Simulation summary

Formula & Symmetry & System & Functional & Remark & Result \\
\hline
HfBa2O4 & Pbam & holes & HSE06+SOC & - & highest power factor over relaxation time (300 K) 19 ×10¹⁰ W/(m K² s); highest power factor over relaxation time (600 K) 28 ×10¹⁰ W/(m K² s); highest power factor over relaxation time (900 K) 31 ×10¹⁰ W/(m K² s) \\
V(110) in contact with MgAl2O4(001) (spinel structure) & - & - & r2SCAN+rVV10 & this method failed a lab check: a work of adhesion's change between two substrates & work of separation 1.23 J/m²; work of adhesion (at most twice the metal's surface energy) 1.23 J/m²; contact angle 125 degrees \\
barium borophosphate (BaBPO5) & P3_221 & O-site F (F(O)), 6c site (0.14, 0.57, 0.7), most favorable growth conditions for this defect & r2SCAN with HSE06 band edges & further charges may be stable & formation energy with Fermi level at valence band top (charge +1) -2.34 eV; formation energy with Fermi level at valence band top (charge 0) 2.60 eV; formation energy with Fermi level at valence band top (charge -1) 6.23 eV \\
PdGeSeS2 & C2/m & missing Pd atom (v(Pd)), growth conditions giving the lowest defect formation energy & r2SCAN+rVV10 with HSE06 band edges & - & formation energy with Fermi level at valence band top (charge +1) 1.85 eV; formation energy with Fermi level at valence band top (charge -1) 2.98 eV; formation energy with Fermi level at valence band top (charge -2) 4.47 eV \\